Compound	Symmetry	System	Method	Result
Fe6BP2	P-62m	spin-polarized, FM	r2SCAN-L	net magnetic moment 1.3 μB per atom
cubic ScS (100) on half-Heusler TaRuSb (110)	-	-	r2SCAN+rVV10	shortest distance across 2.50 Å; interface dipole -1.15 eV